DFT results

compound  symmetry  system  functional  remark  result
PdAsTe4  P2/m  -  r2SCAN+rVV10  -  plasma energy 3.42 eV; square root of the mean-square Fermi velocity 4.81 ×10⁵ m/s; product of electrical resistivity ρ and carrier mean free path λ 21.6 ×10⁻¹⁶ Ω m²; smallest intraband plasma frequency 3.18 eV; largest principal plasma frequency 3.80 eV; ρ_0λ along the best axis 18.1 ×10⁻¹⁶ Ω m²
lillianite (Bi2Pb3S6)  -  -  HSEsol  -  E_f -0.47 eV atom⁻¹
CaEu2TeO6  R-3  -  HSE06  -  calculated VBM–CBM gap 1.86 eV
MoScB2  Amm2  (010) face, 6.5 Å thick  MACE-MPA-0 (machine-learned potential)  -  E_surf 2.75 J/m2
IrRh2V  Amm2  -  r2SCAN  -  plasma energy 4.86 eV; square root of the mean-square Fermi velocity 5.04 ×10⁵ m/s; product of electrical resistivity ρ and carrier mean free path λ 10.9 ×10⁻¹⁶ Ω m²; smallest intraband plasma frequency 4.72 eV; largest principal plasma frequency 5.12 eV; ρ_0λ along the best axis 9.42 ×10⁻¹⁶ Ω m²
Ti2UPaO8  P1  -  r2SCAN+U  -  conduction-band effective mass at 11° from the a axis 4.3 mₑ; electron effective mass m_e* (4° off the b-axis) 13 mₑ
CaMg3O4  Pmmm  electrons  r2SCAN + SOC  -  S at carrier concentration 1e+18 cm⁻³ and T = 900 K -507 μV/K; S at carrier concentration 1e+19 cm⁻³ and T = 900 K -311 μV/K; S at carrier concentration 1e+20 cm⁻³ and T = 900 K -135 μV/K
ordered YSc0.5Ga0.5N2  C2  -  PBEsol  -  E_f -1.39 eV atom⁻¹
Cmc21 Si2N2O(100) on R-3 CaPdF6(01-12)  -  -  r2SCAN+rVV10  -  shortest nearest-neighbour distance across the interface 1.68 Å
Pt2GeSi2  P63/mmc  -  r2SCAN  -  E_f -0.51 eV atom⁻¹
Al3Pt2Sr4  C2/m  -  r2SCAN  -  ε_2 at 3 eV excluding the intraband (Drude) term 6.0; ε_2 at 5 eV excluding the intraband (Drude) term 4.4
NbMnSr2O6  I4/m  -  SOGGA  doubtful: it relaxed to a cell whose proportions differ from the given one's by over 8%  N(E) within ~0.2 eV of E_F 0.200 states/eV per atom; spin polarization ratio near the Fermi energy -92.82 %; largest atomic spin magnetic moment 1.957 Bohr magnetons; ΔE relative to Fm-3m 0.02 meV atom⁻¹
MnSO4  C2/c  -  r2SCAN+U  -  magnitude of C_Q(S) 1.55 MHz; highest ν_NQR(S) 0.865 MHz
LaBiIn2Te4  P2/m  -  r2SCAN+rVV10  -  elastic stiffness C11 58.4 GPa; elastic stiffness C12 14.8 GPa; elastic stiffness C13 25.6 GPa; elastic stiffness C22 57.8 GPa; elastic stiffness C23 23.2 GPa; elastic stiffness C33 40.3 GPa
C10H18MnN2O8  P21/c  -  HSE06  -  calculated smallest direct band-gap energy E_g,dir 3.97 eV
Mo2WV2  C2/m  -  r2SCAN  metallic, and in good metals electrons carry most of the heat  Pugh's ductility index (B/G) 2.64; longitudinal elastic wave velocity (v_l) 5.92 km s⁻¹; shear wave velocity 2.97 km s⁻¹; average sound velocity 3.33 km s⁻¹; Debye temperature 405 K; minimum lattice contribution to the thermal conductivity 1.1 W m-1 K-1
Pm-3m FeNi3(100) on Cmc21 WP2(010)  -  -  r2SCAN+rVV10  -  separation work 3.28 J/m2; shortest nearest-neighbour distance across the interface 2.15 Å; contact potential difference -0.178 eV
ZrSm2S5  Pnma  absolute temperature 300 K  r2SCAN  -  ω at 50% κ_ph accumulation 46 cm^-1; ω at 90% κ_ph accumulation 121 cm^-1
VLiPO4  Cmcm  -  HSE06  -  calculated smallest direct band-gap energy E_g,dir 4.52 eV
AsN2Se2  C2/m  -  r2SCAN+rVV10  -  magnitude of C_Q(N) 5.65 MHz; highest ν_NQR(N) 4.25 MHz; V_zz at the Se nucleus -3.02 ×10²¹ V/m²; EFG asymmetry parameter η at the Se site 0.02
CsSbH2Br8  P-1  -  r2SCAN+rVV10  -  E_f -0.68 eV atom⁻¹
C8H16N2S4  P21/c  -  r2SCAN+rVV10  -  energy separation between the two highest valence bands 0.00 eV
Cu3GeSe2S2  C2  -  r2SCAN  -  barycentre of the filled part of the Se 4p band referenced to the Fermi energy -3.50 eV; 3p-projected electron count per S site in the occupied bands 4.7; barycentre of the filled part of the S 3p band referenced to the Fermi energy -4.12 eV
Ni4PdAuFe2  P4/mmm  -  r2SCAN  -  volume 12.4 Å^3/atom
Ba2BiTaO6  R-3  at 15 GPa  r2SCAN  -  lowest optical phonon frequency at Γ (imaginary shown as negative) 45.43 cm^-1; average high-frequency dielectric constant 5.204; static refractive index n(0) averaged over directions 2.281; extraordinary minus ordinary refractive index -0.027
CaPuCl6  R-3  -  r2SCAN+U  -  6d-projected electron count per Pu site in the occupied bands 2.2; 5f-projected electron count per Pu site in the occupied bands 4.8; barycentre of the filled part of the Pu 5f band referenced to the valence band edge E_v -1.62 eV; 3p-projected electron count per Cl site in the occupied bands 5.4; barycentre of the filled part of the Cl 3p band referenced to the valence band edge E_v -1.39 eV
In2PtMg6  P-62m  -  r2SCAN  metallic, and in good metals electrons carry most of the heat  Pugh's ductility index (B/G) 2.06; longitudinal elastic wave velocity (v_l) 4.06 km s⁻¹; shear wave velocity 2.20 km s⁻¹; average sound velocity 2.46 km s⁻¹; Debye temperature 265 K; minimum lattice contribution to the thermal conductivity 0.62 W m-1 K-1
CaS2O3·6H2O  P-1  -  r2SCAN+rVV10 shifted to the HSE06 gap  -  energy at which direct absorption first reaches 1 per micrometre 5.87 eV; calculated excess of the optical onset over the energy gap 0.11 eV; energy at which direct absorption first reaches 10 per micrometre 6.10 eV; direct-transition absorption coefficient α(589 nm) 0.00 per μm; theoretical maximum power conversion efficiency of a 0.5 μm thick solar cell from direct absorption 0.0 %
Ir2Cs3H9  P63/mmc  -  r2SCAN  -  √⟨u²⟩ per Cartesian component for Cs at 0 K 0.051 Å; √⟨u²⟩ per Cartesian component for Ir at 0 K 0.039 Å; √⟨u²⟩ per Cartesian component for H at 0 K 0.144 Å
MnGeBr4  C2/m  -  r2SCAN+U+rVV10  -  hole DOS effective mass 2.1 mₑ; N_V (300 K) 7.4e+19 cm⁻³; splitting between the top valence band and the next same-spin band 0.06 eV
GaCa2SrO  P4/mmm  -  r2SCAN  -  reflectivity for light of wavelength 450 nm 37 %; reflectivity for light of wavelength 550 nm 35 %; reflectivity for light of wavelength 633 nm 30 %; reflectivity for light of wavelength 650 nm 29 %
VLi2N2  P42/nmc  (001) face  r2SCAN  -  work function 2.64 eV